Computed values

compound & symmetry & theory & refractive index perpendicular to the c axis at 589 nm & n (E ∥ c, λ = 589 nm) \\
\hline
CaHf(PO₄)₂ & P-3m1 & r2SCAN shifted to the HSE06 gap & 1.70 & 1.74 \\